Simulation summary

With r2SCAN, we obtain for the interface between VSi2 and InGaP2(001) an interfacial energy γ of 1.45 J m⁻².

With r2SCAN, we obtain for Lu3Si5 on SiGe(110) an interfacial energy γ of 0.61 J m⁻².

With r2SCAN, we obtain for the interface between Re2P and Ga2AsSb(001) an interfacial energy γ of 1.34 J m⁻².

With r2SCAN, we obtain for the interface between Ru and O-terminated diamond(110) an interfacial energy γ of 3.17 J m⁻².